DFT results

At the r2SCAN+U level, MnNbVO$_6$ in Pca2$_1$, no. 29 shows a quadrupole coupling size (Nb) of 63.4 MHz, a highest NQR line (Nb) of 10.5 MHz, a field gradient Vzz (V) of 3.82 ×10²¹ V/m², a field gradient's asymmetry (V) of 0.48, a quadrupole coupling size (V) of 4.80 MHz and a highest NQR line (V) of 1.00 MHz.
At the r²SCAN level, MoRuRhIr in Pmmm, no. 47 shows a quadrupole coupling size (Ru) of 24.5 MHz, a highest NQR line (Ru) of 6.85 MHz and a field gradient Vzz (Rh) of -1.09 ×10²¹ V/m².
At the r2SCAN+rVV10 level, RbAc$_2$CuS$_4$ in Cmcm, no. 63 shows a quadrupole coupling size (Cu) of 4.53 MHz, a highest NQR line (Cu) of 2.35 MHz, a field gradient Vzz (Ac) of 3.11 ×10²¹ V/m² and a field gradient's asymmetry (Ac) of 0.18.
According to r²SCAN, Ca2Pt5InAl2 in P4/mbm has a quadrupole coupling size (In) of 44.1 MHz, a highest NQR line (In) of 7.35 MHz, a field gradient Vzz (Al) of -1.98 ×10²¹ V/m², a field gradient's asymmetry (Al) of 0.05, a quadrupole coupling size (Al) of 7.01 MHz and a highest NQR line (Al) of 2.10 MHz.
At the r²SCAN level, LaAlSe2 in Pm shows a quadrupole coupling size (Al) of 13.0 MHz and a highest NQR line (Al) of 3.85 MHz.
According to r²SCAN, K$_2$Sr$_2$TeO$_6$ in C2/m, no. 12 has a quadrupole coupling size (Sr) of 79.1 MHz, a highest NQR line (Sr) of 13.1 MHz, a field gradient Vzz (Te) of 1.51 ×10²¹ V/m² and a field gradient's asymmetry (Te) of 0.08.
At the r2SCAN+U+rVV10 level, C₁₄H₂₈CoNa₂O₂₀ in P1̄ shows a quadrupole coupling size (Co) of 103 MHz and a highest NQR line (Co) of 20.6 MHz.
At the r2SCAN+rVV10 level, ordered Rb$_{1.5}$Na$_{0.5}$CuP in Pm, no. 6 shows a quadrupole coupling size (Cu) of 54.0 MHz and a highest NQR line (Cu) of 27.0 MHz.